DFT results

* tetragonal Mn9Zn3O16 (P-4m2): r²SCAN+U incompressibility 153 GPa
* Ni7Pt5 (P2): r2SCAN minimum nickel–platinum bond distance d_min 2.52 Å, closest Ni–Ni contact distance 2.58 Å
* orthorhombic PdSr3As4 (Immm): r²SCAN+rVV10 mean Bader effective charge QB of Sr 1.41 e, mean Bader effective charge QB of Pd -0.30 e, mean Bader effective charge QB of As -0.99 e
* trigonal W2NiCoP4 (P-3m1): PBEsol DOS within ~0.2 eV of EF 0.316 states/eV per atom, G_VRH 132.0 GPa, modulus of elasticity (Hill average) 332.4 GPa, single-crystal elastic constant C11 361.3 GPa, single-crystal elastic constant C12 154.6 GPa, single-crystal elastic constant C13 154.3 GPa